DFT results

DFT (r2SCAN) gives Cr<sub>2</sub>Se<sub>3</sub> [P-1, No. 2] a conventional cell volume of 407.2 Å³ and a number of atoms in the cell of 20.
EAM (force field) predicts that AgCu [Pmma, No. 51] has a conventional cell volume (4 atoms) of 58.59 Å³ and a volume per atom of 14.65 Å³.
DFT (r2SCAN) gives Sc<sub>2</sub>PdBaO<sub>6</sub> [P-1, No. 2] a conventional cell volume of 1087 Å³ and a number of atoms in the cell of 80.
DFT (r2SCAN) gives Sn<sub>3</sub>IrRh<sub>2</sub>Zr<sub>3</sub> [P-62c, No. 190] a conventional cell volume (Z = 2) of 344.7 Å³.
DFT (r2SCAN) predicts that Mg6PdAg2 [P-3m1] has a conventional cell volume of 167.9 Å³, a number of atoms in the cell of 9 and a volume per atom of 18.66 Å³.
DFT (r2SCAN) gives double perovskite AgKCs<sub>2</sub>F<sub>6</sub> a conventional cell volume (Z = 4) of 781.6 Å³ and a volume per atom of 19.54 Å³.
PET-OMat-S+D3(BJ) (machine-learned potential) predicts that Hg<sub>2</sub>Cd<sub>6</sub>Se<sub>5</sub>Te<sub>3</sub> [P3m1, No. 156] has a conventional cell volume (16 atoms) of 497.3 Å³.
DFT (PBEsol) predicts that Ni<sub>7</sub>V [I4/mmm, No. 139] has a conventional cell volume (Z = 2) of 168.6 Å³.